Calculated properties

## Y4Hf3Si3O18 in Cm
DFT-PBEsol results
volume of the unit cell: 667.7 Å³
number of atoms in the cell: 56

## KRbCu2ZrTe4 in P2
DFT-r2SCAN results
cell volume V: 283.8 Å³
number of atoms in the cell: 9
volume per atom: 31.53 Å³

## MgLa2Zn3Al4 in P-4m2
DFT-HSE06 results
unit-cell volume: 210.3 Å³
number of formula units Z: 1
volume per atom: 21.03 Å³

## β-BaZrP2O8
SevenNet-0+D3(BJ) (machine-learned potential) results
volume of the unit cell (Z = 1): 184.1 Å³

## C15 GdPt2
HSEsol results
unit cell volume: 440.4 Å³
number of atoms in the cell: 24

## Heusler FeCo2In in Fm-3m
PET-OMat-S (machine-learned potential) results
unit cell volume (Z = 4): 213.1 Å³

## GeTe in R-3m
r2SCAN+rVV10 results
unit cell volume (hexagonal axes): 341.1 Å³
number of formula units Z: 6

## Hf6NiPt in Pm-3
r2SCAN+rVV10 results
unit cell volume: 151.3 Å³
number of atoms in the cell: 8